DFT results

GGA-PBEsol run on FeSb2 (Pnnm) finished: volume of the unit cell = 115.8 Å³, number of atoms in the cell = 6, volume per atom = 19.29 Å³
r2SCAN meta-GGA run on CoBe2B2 (Immm) finished: volume of the unit cell = 74.20 Å³, number of formula units Z = 2
MACE-MPA-0 (machine-learned potential) run on ordered GeS0.5Te0.5 (P2_1/m, #11) finished: volume of the unit cell = 195.8 Å³, number of atoms in the cell = 8, volume per atom = 24.48 Å³
SevenNet-0 (machine-learned potential) run on SrTeH2F4 (P-1, #2) (remark: doubtful) finished: volume of the unit cell (Z = 1) = 182.1 Å³
GGA-PBEsol run on Nb2Pd2GeSi (Pmc2_1, #26) finished: volume of the unit cell (12 atoms) = 182.3 Å³, volume per atom = 15.19 Å³
GGA-PBE run on cubic PbZrO3 finished: volume of the unit cell (Z = 1) = 73.39 Å³, volume per atom = 14.68 Å³
r2SCAN meta-GGA run on rock-salt ErP (remark: not the ground state) finished: volume of the unit cell (8 atoms) = 176.0 Å³
r2SCAN+SOC run on BaPtCuGe2 (I-4m2) finished: volume of the unit cell = 215.7 Å³, number of atoms in the cell = 10